[DFT (LDA)] Mg₃ZnO₄ (#187): unit cell volume = 85.69 Å³, number of formula units Z = 1
[DFT-PBEsol] La₂Zn₂I (#187): unit cell volume (Z = 1) = 135.5 Å³
[MACE-MPA-0 (machine-learned potential)] TiMoAl (#216): unit cell volume (Z = 4) = 224.9 Å³
[MACE-MPA-0 (machine-learned potential)] FeB₂ (#62): unit cell volume = 85.21 Å³, number of formula units Z = 4, volume per atom = 7.101 Å³